DFT results

r²SCAN run on amorphous Hf52La40Al8 oxide (remark: a learned potential made the glass) finished: static dielectric constant ε0 = 19.506
r²SCAN run on amorphous Hf49Ta32Y19 oxide (remark: a learned potential made the glass) finished: static dielectric constant ε0 = 19.3
r²SCAN run on amorphous aluminum silicon oxide (Si/(Al+Si) = 0.42) (remark: a learned potential made the glass) finished: static dielectric constant ε0 = 6.478
r²SCAN run on amorphous boron zinc silicon oxide (Zn/(B+Zn+Si) = 0.3, Si/(B+Zn+Si) = 0.29) (remark: a learned potential made the glass) finished: static dielectric constant ε0 = 6.076
r²SCAN run on amorphous tin gallium oxide (Ga/(Sn+Ga) = 0.31) (remark: a learned potential made the glass) finished: static dielectric constant ε0 = 14.389
r²SCAN run on amorphous Hf74Al17Sc9 oxynitride with 17% N (remark: a learned potential made the glass) finished: static dielectric constant ε0 = 19.271
r²SCAN run on amorphous tantalum niobium silicon oxide (Nb/(Ta+Nb+Si) = 0.27, Si/(Ta+Nb+Si) = 0.09) (remark: a learned potential made the glass) finished: static dielectric constant ε0 = 20.090
r²SCAN run on amorphous Se-Si-Ge (15 at.% Si and 12 at.% Ge, balance Se) (remark: a learned potential made the glass) finished: static dielectric constant ε0 = 6.869
r²SCAN run on amorphous silicon sodium lanthanum oxide (Na/(Si+Na+La) = 0.23, La/(Si+Na+La) = 0.15) (remark: a learned potential made the glass) finished: static dielectric constant ε0 = 7.18
r²SCAN run on amorphous Hf75Sr25 oxynitride with 18% N (remark: a learned potential made the glass) finished: static dielectric constant ε0 = 18.538
r²SCAN run on amorphous Sn-Si-O (cation ratio Sn:Si = 73:27) (remark: a learned potential made the glass) finished: static dielectric constant ε0 = 11.246
r²SCAN run on amorphous hafnium zirconium tantalum oxide (Hf0.79Zr0.14Ta0.07O2.035) (remark: a learned potential made the glass) finished: static dielectric constant ε0 = 19.612